HfTiSnS6 [R-3], R-3-ordered, unlike-pair fraction 0% by rev-vdW-DF2 => volume 22 Å³ per atom
Ca3AuGa3Sn2 [P-62m] by r2SCAN meta-GGA => reflectance trough wavelength 420 nm, reflectivity at the bottom of the spectral dip 54 %
Ag2Ga2Se3S [C2], Ga on Ag's site by r2SCAN with HSE06 band edges (remark: further charges may be stable) => emission bandwidth at 300 K for hole capture by a center of charge +1 0.39 eV
Mo2Ir5Pt [Amm2] by r2SCAN meta-GGA => volume 15 Å³ per atom
NbAu2 [P6/mmm] by r2SCAN meta-GGA => formation energy from the elements -0.2 eV/atom
Ti2Ge [I4/mcm], on the lattice of Hf2Ge by HSE06 hybrid DFT (remark: without LO-TO splitting) => highest phonon wavenumber at q = 0 (without LO–TO splitting) 245 cm^-1
Cs2LiLuCl6 [Fm-3m] by r2SCAN+U, at the ground state's structure => estimated E_C − E_5d(Ce³⁺) 1.72 eV
Co4ZnGa3 [P4/mmm] by r2SCAN meta-GGA => elastic constant C11 233 GPa, elastic constant C12 118 GPa, elastic constant C13 113 GPa, elastic constant C33 253 GPa, elastic constant C44 124 GPa, elastic constant C66 127 GPa